C₈H₃ClN₃OS₄ (Pna2₁); r2SCAN+rVV10; energy above hull: 352 meV/atom; cohesive energy: 4.90 eV/atom; states at Fermi level: 0.14 per eV per atom; unenhanced Sommerfeld coefficient: 6.8 mJ/(mol K²); density: 1.91 g/cm³
gold tin antimonide Au₅SnSb₂ (P2₁/m); r2SCAN meta-GGA; energy above hull: 42 meV/atom; cohesive energy: 3.20 eV/atom; states at Fermi level: 0.35 per eV per atom; unenhanced Sommerfeld coefficient: 6.56 mJ/(mol K²); density: 12.51 g/cm³; formation energy with spin-orbit coupling: -0.011 eV/atom
Co-Rh-Ga compound Co₅RhGa₆ (Cmmm); r2SCAN meta-GGA; energy above hull: 10 meV/atom; cohesive energy: 4.11 eV/atom; states at Fermi level: 0.28 per eV per atom; unenhanced Sommerfeld coefficient: 7.9 mJ/(mol K²); density: 9.39 g/cm³
Y-Zn-In compound Y₃ZnIn₂ (P4/mmm); r2SCAN meta-GGA; energy above hull: 25 meV/atom; cohesive energy: 3.66 eV/atom; states at Fermi level: 0.53 per eV per atom; unenhanced Sommerfeld coefficient: 7.50 mJ/(mol K²); density: 6.18 g/cm³
Ni7Rh2Cu2 (P-1); r2SCAN meta-GGA; energy above hull: 38 meV/atom; cohesive energy: 4.62 eV/atom; states at Fermi level: 0.96 per eV per atom; unenhanced Sommerfeld coefficient: 24.9 mJ/(mol K²); density: 9.85 g/cm³
Mg-Ga-Sn compound Mg₄GaSn₅ (P4/mmm); r2SCAN meta-GGA; energy above hull: 145 meV/atom; cohesive energy: 2.61 eV/atom; states at Fermi level: 0.37 per eV per atom; unenhanced Sommerfeld coefficient: 8.7 mJ/(mol K²); density: 5.39 g/cm³; formation energy with spin-orbit coupling: -0.013 eV/atom
Pd5CdP (P4/mmm); r2SCAN meta-GGA; energy above hull: 0.0 meV/atom; cohesive energy: 4.06 eV/atom; states at Fermi level: 0.30 per eV per atom; unenhanced Sommerfeld coefficient: 4.90 mJ/(mol K²); density: 10.35 g/cm³
La-Pt-Au-Al compound LaPtAuAl₅ (Imm2); r2SCAN meta-GGA; energy above hull: 50 meV/atom; cohesive energy: 4.65 eV/atom; states at Fermi level: 0.28 per eV per atom; unenhanced Sommerfeld coefficient: 5.36 mJ/(mol K²); density: 7.30 g/cm³; formation energy with spin-orbit coupling: -0.782 eV/atom
Ag2SiTe3 (Imm2); r2SCAN+rVV10; energy above hull: 40 meV/atom; cohesive energy: 3.16 eV/atom; states at Fermi level: 0.12 per eV per atom; unenhanced Sommerfeld coefficient: 1.74 mJ/(mol K²); density: 5.79 g/cm³; formation energy with spin-orbit coupling: -0.038 eV/atom
barium iridium boride BaIrB (Cmce); r2SCAN meta-GGA; energy above hull: 0.0 meV/atom; cohesive energy: 5.65 eV/atom; states at Fermi level: 0.34 per eV per atom; unenhanced Sommerfeld coefficient: 2.43 mJ/(mol K²); density: 8.74 g/cm³; formation energy with spin-orbit coupling: -0.519 eV/atom
La-Sc-Ni compound LaSc₃Ni₈ (P3m1); r2SCAN meta-GGA; energy above hull: 59 meV/atom; cohesive energy: 4.81 eV/atom; states at Fermi level: 0.70 per eV per atom; unenhanced Sommerfeld coefficient: 19.7 mJ/(mol K²); density: 7.25 g/cm³
Nb-Ga compound Nb₂Ga₃ (Fdd2); r2SCAN meta-GGA; energy above hull: 40 meV/atom; cohesive energy: 4.63 eV/atom; states at Fermi level: 0.46 per eV per atom; unenhanced Sommerfeld coefficient: 5.35 mJ/(mol K²); density: 8.22 g/cm³